DFT results

| crystal | symmetry | functional | remark | result |
|---|---|---|---|---|
| Mg$_4$Rh$_3$Pt$_9$ | Pm$\bar{3}$m, No. 221 | r²SCAN | - | net magnetisation per formula unit 0.00 Bohr magnetons |
| Mn$_5$Co$_7$B$_6$ | Pmm2, No. 25 | r²SCAN | - | magnetic moment per formula unit 23.25 μB |
| spinel LiTi$_2$O$_4$ | - | PBE+D3 | - | total magnetic moment 0.00 μB per formula unit |
| indium beta-alumina (InAl$_{11}$O$_{17}$) | - | r²SCAN | - | magnetic moment per formula unit 0.00 μB |
| La$_2$Th$_3$BSb$_3$ | P6$_3$/mcm, No. 193 | r²SCAN | - | total spin moment 0.00 μB/formula unit |
| pyrite-type manganese disulphide | - | LAK | in its own antiferromagnetic order | net magnetisation per formula unit 0.00 Bohr magnetons |
| C15 ZrFe$_2$ | - | rVV10 | - | net magnetisation 2.98 μB per formula unit |
| BaMgSi | P4/nmm | r²SCAN | - | net magnetisation 0.00 μB per formula unit |
| EuYF5 | P4/nbm | r²SCAN | the magnetic order is undecided | net magnetic moment 7.0 μB/formula unit |
| LuGa$_3$ | Pm$\bar{3}$m, No. 221 | r²SCAN | - | net magnetisation per formula unit 0.00 Bohr magnetons |
| Cs3Zr7BCl20 | R-3c | r2SCAN+rVV10 | - | total spin moment 0.00 μB/formula unit |
| Ca$_3$ZnO | Pm$\bar{3}$m, No. 221 | r²SCAN | - | total spin moment 0.00 μB/formula unit |